Computed values

r²SCAN run on Ag8CaSr3 [Cm] finished: DOS within ~0.4 eV of E_F = 0.364 states/eV per atom, maximum zone-centre vibrational frequency of the computational cell = 153.8 cm-1, alloy formation enthalpy from the Imma parent compounds CaAg2 and SrAg2 = 4.605 meV/atom
r2SCAN+D3(BJ)-ATM run on AuSF [C2/m] finished: DOS within ~0.4 eV of E_F = 0.496 states/eV per atom
HSE run on Al4N2PAs [P3m1], Se(As) defect, on 1 of 4 sublattice sites finished: DOS within ~0.4 eV of E_F = 0.113 states/eV per atom
rMS-RPBEl run on Rh2HgPdO6 [Cmmm], Cl(O) defect (2-fold site), on 1 of 18 sublattice sites finished: DOS within ~0.4 eV of E_F = 0.599 states/eV per atom